Computed values

Compound	Symmetry	Method	Remark	Result
FeCr2O4	Fd-3m	MACE-MPA-0 (machine-learned potential)	-	cell volume 624.1 Å³; number of atoms in the cell 56
Nb4Te4I3Cl9	P1	r²SCAN+D4	-	cell volume 598.0 Å³; number of atoms in the cell 20; volume per atom 29.90 Å³
inverse Heusler Mn2CoAl	F-43m, cubic	r2SCAN	doubtful	cell volume V 207.4 Å³; number of atoms in the cell 16
triclinic Fe(C3H6O)2(SCN)2	P-1, triclinic	r²SCAN+rVV10	-	unit cell volume (27 atoms) 296.5 Å³
orthorhombic Zr2Ti4FeAs2	Amm2, orthorhombic	SevenNet-0 (machine-learned potential)	-	cell volume V 308.9 Å³; number of atoms in the cell 18
InNbO3	R-3	r²SCAN+rVV10	-	cell volume (hexagonal axes, 30 atoms) 504.9 Å³
rhombohedral Sr7CaNi2S12	R32, rhombohedral	r2SCAN	-	conventional cell volume (hexagonal axes, 66 atoms) 1543 Å³
monoclinic Ca2V2O7	C2/m, monoclinic	HSE06	-	unit cell volume (22 atoms) 325.1 Å³; volume per atom 14.78 Å³
V3Ni	Pm-3n	r2SCAN	-	unit cell volume (Z = 2) 99.96 Å³
tetragonal Li2SbNbO6	P4/mmm, tetragonal	PBEsol	-	volume of the conventional unit cell (10 atoms) 119.9 Å³
Sc5Si3	I4/mcm	PBE	-	volume of the conventional unit cell (32 atoms) 626.9 Å³
trigonal SrMgO2	P3_121, trigonal	rigid-ion Morse (force field)	-	conventional cell volume (12 atoms) 189.1 Å³
monoclinic TiW2CN2	Cm, monoclinic	HSE06	-	cell volume (12 atoms) 118.7 Å³
tetragonal ScPd2Ag	P4/mmm, tetragonal	HSE06	-	unit cell volume (Z = 1) 65.42 Å³
orthorhombic Hf2ZrCN2	Fmm2, orthorhombic	PET-OMAD-S (machine-learned potential)	-	unit cell volume 283.1 Å³; number of formula units Z 4
orthorhombic HgZnS2	Pmc2_1, orthorhombic	LDA	-	unit cell volume 172.0 Å³; number of atoms in the cell 8
La3CoO7	Cmcm	r²SCAN+U	-	unit cell volume (44 atoms) 612.5 Å³
tetragonal TiTaSe	P4/nmm, tetragonal	r²SCAN+rVV10	-	unit cell volume (Z = 2) 111.5 Å³
monoclinic Li2MnF5	C2/c, monoclinic	r2SCAN	-	unit cell volume (32 atoms) 334.7 Å³; volume per atom 10.46 Å³
tetragonal CrPd6Te	P4/mmm, tetragonal	r2SCAN	-	cell volume (Z = 1) 125.7 Å³; volume per atom 15.71 Å³
rhombohedral Al2GeTe	R-3m, rhombohedral	r²SCAN+rVV10	-	volume of the conventional unit cell (hexagonal axes, Z = 6) 631.9 Å³
rhombohedral YSc4N5	R-3m, rhombohedral	PBE	-	unit cell volume (hexagonal axes) 365.0 Å³; number of atoms in the cell 30
Co3Ru	P-6m2	PBEsol	-	volume of the conventional unit cell (Z = 1) 44.75 Å³
Mg2PoTe	I-42d	r²SCAN+rVV10	-	unit-cell volume 557.3 Å³; number of formula units Z 4
MgY2Zn2Cd2	P-1	PBEsol	-	conventional cell volume (Z = 1) 149.7 Å³; volume per atom 21.39 Å³
CaMgAu2Zn	F222	r²SCAN+D3(BJ)-ATM+SOC	-	unit-cell volume (20 atoms) 407.8 Å³
SrFe2O3Cl2	Immm	r²SCAN+U	-	cell volume V 272.2 Å³; number of formula units Z 2; volume per atom 17.01 Å³
L12 FePd3	Pm-3m, cubic	MEAM (force field)	-	cell volume V 56.92 Å³; number of formula units Z 1
rhombohedral LiSbO2	R-3m, rhombohedral	PBE	-	unit-cell volume (hexagonal axes) 155.8 Å³; number of formula units Z 3; volume per atom 12.98 Å³
SrSnO	P4/mmm	r2SCAN	-	unit-cell volume (Z = 2) 133.4 Å³
BaTa2O6	P4/mmm	r2SCAN	-	unit cell volume (9 atoms) 127.2 Å³
cubic GaMn	Pm-3m, cubic	MACE-MPA-0 (machine-learned potential)	not the ground state	cell volume (2 atoms) 27.63 Å³; volume per atom 13.81 Å³